KSbO3 [R-3]
functional: DFT-LDA
volume of the conventional unit cell (hexagonal axes): 451.0 Å³
number of atoms in the cell: 30

LiPbBiF8 [I-4]
functional: r2SCAN meta-GGA
volume of the conventional unit cell: 299.0 Å³
number of formula units Z: 2

ZnAl6SnN8 [P-42m]
functional: r2SCAN meta-GGA
conventional cell volume (16 atoms): 178.3 Å³
volume per atom: 11.15 Å³

ScOs2 [P6_3/mmc]
functional: AM05
unit cell volume (12 atoms): 194.3 Å³
volume per atom: 16.19 Å³

SiF4 [I-43m]
functional: rev-vdW-DF2
unit cell volume (Z = 2): 160.6 Å³
volume per atom: 16.06 Å³

GaIn3N4 [P3m1]
functional: DFT (PBEsol)
cell volume V: 115.7 Å³
number of formula units Z: 1

ZnAu2F8 [C2/m]
functional: r2SCAN+rVV10
conventional cell volume (Z = 2): 295.4 Å³

HfZrPd4 [F-43m]
functional: HSEsol
conventional cell volume: 400.0 Å³
number of atoms in the cell: 24

Cd2HgZnSe4 [Cm]
functional: DFT-LDA
unit cell volume: 418.0 Å³
number of atoms in the cell: 16
volume per atom: 26.13 Å³

LaYPtPd [Amm2]
functional: DFT (PBEsol)
unit cell volume: 183.4 Å³
number of atoms in the cell: 8
volume per atom: 22.92 Å³

Sr3PCl3 [Pm-3m]
functional: PET-OMat-S (machine-learned potential)
cell volume V: 221.9 Å³
number of formula units Z: 1

C4H10N2O2 [Pnma]
functional: r2SCAN+D3(BJ)
volume of the unit cell: 667.7 Å³
number of formula units Z: 4